Simulation summary

[r2SCAN+D3(BJ)] TiMo₂TaS₈ (P6̄m2): density of states within about 0.4 eV of the Fermi level = 0.290 states/eV per atom
[r2SCAN+rVV10] TiSi₂ (010) [Cmcm]/cubic LaPt₂ (100) interface: work of separation = 3.06 J/m², shortest distance across = 2.32 Å, contact potential = 0.236 eV
[HSE06 hybrid DFT] Bi₂Mg₄O₉ (P3̄c1), vacancy on the magnesium sublattice, crystallographic site 4d, x/a = 1/3, y/b = 2/3, z/c = 0.31: transition level above valence band (+3/+2) = 0.80 eV, transition level below conduction band (+3/+2) = 2.05 eV, transition level above valence band (+2/+1) = 0.84 eV, transition level below conduction band (+2/+1) = 2.01 eV, transition level above valence band (+1/0) = 1.47 eV, transition level below conduction band (+1/0) = 1.38 eV
[r2SCAN meta-GGA] MnInCrSe3 (Cmcm): mean Bader basin volume (Mn) = 12.8 Å³, mean Bader basin volume (In) = 24.6 Å³, mean Bader basin volume (Cr) = 11.3 Å³, mean Bader basin volume (Se) = 27.4 Å³
[Boltzmann equation in r2SCAN] In₆TeO₁₂ (R3̄), temperature: 300: mean lattice thermal conductivity at 300 K by the Boltzmann equation in r2SCAN = 5.21 W/(m K), lattice thermal conductivity in its worst direction at 300 K by the Boltzmann equation in r2SCAN = 4.75 W/(m K), ratio of the best direction's lattice thermal conductivity to the worst's at 300 K by the Boltzmann equation in r2SCAN = 1.29, mean width of the phonons, as a share of their frequency, at 300 K by the Boltzmann equation in r2SCAN = 2.43 %, share of the lattice thermal conductivity that is tunnelling between modes at 300 K by the Boltzmann equation in r2SCAN = 9.57 %
[r2SCAN meta-GGA] Pu₂O₂(CN₂) (P3̄m1): field gradient Vzz (N) = 1.49 ×10²¹ V/m², field gradient's asymmetry (N) = 0.04, quadrupole coupling size (N) = 0.739 MHz, highest NQR line (N) = 0.562 MHz
[r2SCAN meta-GGA] U₃Co₃Sb₄ (I4̄3d): electrons per atom (filled shells, U 6d) = 3.1, electrons per atom (filled shells, U 5f) = 2.9, band centre from the Fermi level (filled shells, U 5f) = -0.85 eV, electrons per atom (filled shells, Co 3d) = 7.8, band centre from the Fermi level (filled shells, Co 3d) = -2.00 eV, electrons per atom (filled shells, Sb 5s) = 1.4
[r2SCAN+rVV10] Ag₂HgGeTe₄ (I4̄2m): electrons per atom (filled shells, Ag 4d) = 9.9, band centre from the Fermi level (filled shells, Ag 4d) = -4.18 eV, electrons per atom (filled shells, Hg 5d) = 10, band centre from the Fermi level (filled shells, Hg 5d) = -7.20 eV, electrons per atom (filled shells, Ge 4s) = 1.4, band centre from the Fermi level (filled shells, Ge 4s) = -9.73 eV
[r2SCAN with HSE06 band edges] tetragonal lanthanum oxyfluoride (P4/nmm), substitutional cobalt impurity at the lanthanum site: transition level above valence band (-2/-3) = 5.51 eV, transition level below conduction band (-2/-3) = 0.86 eV, transition level above valence band (-3/-4) = 6.00 eV, transition level below conduction band (-3/-4) = 0.37 eV
[r2SCAN with HSE06 band edges] ZrGe₂ deposited on InAs (110) (remark: this method failed a lab check: a barrier's change between two contacts on one III–V crystal; this method failed a lab check: a barrier's change between two nitrides or other such compounds on Si or Ge): electron barrier = -0.42 eV, hole barrier = 0.66 eV
[r2SCAN meta-GGA] Y₃RhIr₂In₂Sn (Amm2): volume = 21.1 Å³/atom
[HSE06 hybrid DFT] 4H-SiC (P63mc), interstitial F next to interstitial F (remark: the host may rearrange around F_i–F_i(+2)): binding energy (positive if they attract) (F_i(+1) + F_i(+1) → F_i–F_i(+2)) = 1.38 eV
[HSE06 hybrid DFT] lanthanum disilicate (C2/m): electron effective mass = 0.58 m_e
[r2SCAN meta-GGA] MgPd₂In₄ (R3̄m): volume = 22.8 Å³/atom
[PBEsol + spin-orbit coupling] ordered Hf₀.₅Ti₀.₅N (I4₁/amd): superconducting temperature at other mu star (0.10) = 15 K, superconducting temperature at other mu star (0.16) = 9.1 K
[r2SCAN+U] Ra₂BaCoO₄(O₂) (P1̄): largest atomic moment = 2.94 μB, magnetisation = 0.00 T, lead of parallel spins over the best other order = -4 meV per magnetic atom
[r2SCAN with HSE06 band edges] CaCuN (P42/mmc), Co on Cu's site, in the growth that favours it most (remark: further charges may be stable): formation energy with Fermi level at valence band top (charge +2) = -0.05 eV, formation energy with Fermi level at valence band top (charge +1) = -0.50 eV, formation energy with Fermi level at valence band top (charge 0) = 0.05 eV, formation energy with Fermi level at valence band top (charge -1) = 2.11 eV
[r2SCAN meta-GGA] Ba2In (Pnma): density of states within about 0.4 eV of the Fermi level = 1.109 states/eV per atom
[rev-vdW-DF2] In2S2Se (Immm): volume = 25.2 Å³/atom
[r2SCAN meta-GGA] AgCuZn₂Au₂Si₂Te₈ (P1): density = 6.42 g/cm³, energy above competing phases = 42 meV/atom, cohesive energy = 2.94 eV/atom
[r2SCAN meta-GGA] η8-Cu₅Sn₄: states at the Fermi level = 0.32 per eV per atom
[r2SCAN meta-GGA] Ba₂SrWO₆ (Fm3̄m): r2SCAN gap without the coupling = 3.26 eV
[r2SCAN+rVV10] LiSrCuSnSe4 (I-4), (001) surface: surface energy = 0.45 J/m2
[r2SCAN meta-GGA] Cd(BF₄)F (C2/c): electrons per atom (filled shells, Cd 4d) = 9.9, band centre from the valence band top (filled shells, Cd 4d) = -4.86 eV, electrons per atom (filled shells, B 2p) = 0.8, band centre from the valence band top (filled shells, B 2p) = -5.39 eV, electrons per atom (filled shells, F 2p) = 5.6, band centre from the valence band top (filled shells, F 2p) = -2.79 eV